Crystal	Symmetry	System	Method	Third- to second-order force ratio F3/F2 in percent at classical thermal displacements	Γ_4ph as a percentage of Γ_total for heat-carrying phonons	Coherences' conductivity κC as a percentage of total lattice thermal conductivity
Ga3AsTeSe2	Cm	at 600 K	r²SCAN+rVV10	24	27	3
Cr3 Mg2 Sc1 Se8	R-3m	temperature: 300 K	r²SCAN	18	6	2
Al2 O7 Si2	C2/c	temperature: 300 K	r²SCAN	12	8	3
Sc2AlMoO6	R3	at 600 K	r²SCAN+U	19	5	10